* IrB3 in No. 194: DFT (r2SCAN) (remark: metallic, and in good metals electrons carry most of the heat) Pugh's ratio B/G 2.20, longitudinal elastic wave velocity (vl) 6.62 km s⁻¹, transverse wave speed cT 3.53 km s⁻¹, average elastic wave velocity vm 3.94 km s⁻¹, Debye temperature θD 574 K, minimum lattice thermal conductivity 1.8 W/(m K)
* Mn2Cl2BrI in R3m, -0.5% uniaxial strain along [0001]: r2SCAN+rVV10 unit-cell edge length a 3.851 angstrom, c 36.63 angstrom, density ρ 4.104 g/cm3, average nearest-neighbor distance 2.639 angstrom, shortest bond length from I to its first coordination sphere 2.850 angstrom, longest I bond length in the first coordination shell 2.850 angstrom
* Ruddlesden-Popper Ba2RuO4: DFT (r2SCAN) Vzz(Ba) -0.42 ×10²¹ V/m², EFG asymmetry (Ba) 0.00, absolute value of eQV_zz/h at the barium nucleus 2.42 MHz, highest pure quadrupole resonance frequency of barium 1.21 MHz, Vzz(Ru) -6.10 ×10²¹ V/m², EFG asymmetry (Ru) 0.00
* Ti5Ge4 in Pnma, (001) surface, ending in 2 Ti over 2 Ti and Ge: DFT (r2SCAN) WF 3.40 eV
* Ge5S6 in No. 12: hybrid DFT (HSE06) calculated energy gap 1.38 eV
* Cr2Ti3V(PO4)6 in No. 1: r2SCAN+U energy above the ground-state hull 35 meV per atom, density ρ 3.24 g/cm3
* omega-phase Zr, isolated Ga solute atom: DFT (r2SCAN) (remark: it replaces Zr) solution energy referenced to the solute's elemental chemical potential -0.64 eV, solution energy E_sol at solute saturation 0.95 eV, solute-induced volume change -6.8 Å³ per solute atom
* SrCaIrZn in No. 160: r2SCAN+rVV10 interband part of Im ε(ω) at a photon energy of 3 eV 5.5, interband part of Im ε(ω) at a photon energy of 5 eV 2.3